* CdAlSbTe [R3m], electrons: r2SCAN+SOC Seebeck coefficient at 300 K (doping 1e+18 per cm³) -210 μV/K, Seebeck coefficient at 300 K (doping 1e+19 per cm³) -86 μV/K, Seebeck coefficient at 300 K (doping 1e+20 per cm³) -91 μV/K